DFT results

compound, symmetry, system, functional, remark, result
Sc3AlO6, "Cmc2_1, No. 36", -, r2SCAN, -, rms vibrational amplitude of scandium along a single axis at T = 0 K 0.041 angstrom; rms vibrational amplitude of aluminum along a single axis at T = 0 K 0.043 angstrom; rms vibrational amplitude of oxygen along a single axis at T = 0 K 0.053 angstrom
Hf8Si, "I4/mmm, No. 139", -, r2SCAN, -, real relative permittivity (n² − k²) at 633 nm -5.4; ε_2 at 633 nm 19
FeSbO2F2, C2/c, -, r2SCAN+U, -, formation energy relative to the convex hull 0.0 meV per atom; mass per unit volume 5.17 g/cm3; formation energy E_f calculated with spin–orbit coupling (SOC) -2.069 eV per atom
PrPaC2, "R-3m, No. 166", -, HSE06, -, E_form -0.38 eV per atom
GaN, -, "migration of the B interstitial, 3+ charge state", HSE06, this method missed its lab check, energy barrier for diffusion within the (0 0 1) plane 1.33 eV
B4P2AsSb, "Amm2, No. 38", external pressure of 2.5 GPa, PBEsol, -, calculated E_g (direct) 0.717 eV
TiTaCu, "P4/nmm, No. 129", -, r2SCAN, -, width of the spectral range with hyperbolic behavior 0.00 eV; C* 6; L* 80.2; colour coordinate a* -1; b* (yellowness/blueness) 6; lowest plasma energy ħω_p over all polarisations 3.38 eV
Na2CdSnS4, "I-4, No. 82", -, r2SCAN, -, n_o 2.060; refractive index for polarisation parallel to the c-axis 2.057
SrEu4Ag5, "P4/mmm, No. 123", at the lattice parameters of SrCa4Ag5, HSE06, -, calculated E_g 0.00 eV
PtP2S6, C2, interstitial H, DD-RSH-CAM, -, donor level (0/+) above E_v 1.40 eV; donor level (0/+) below E_c 0.69 eV; acceptor level (-/0) above E_v 1.70 eV; acceptor level (-/0) below E_c 0.39 eV
Hf2CO, "P4/nmm, No. 129", -, SevenNet-0 (machine-learned potential), -, G_VRH 94.63 GPa; isotropic Young's modulus in the Voigt–Reuss–Hill (VRH) scheme 245.3 GPa; elastic modulus C11 338.6 GPa; elastic modulus C12 174.3 GPa; elastic modulus C13 121.2 GPa; elastic modulus C33 306.5 GPa
Ir4Ge5, P-4c2, "(104) surface, ending in Ge over 2 Ge, from the bulk band edges", r2SCAN, -, surface ionisation energy 4.60 eV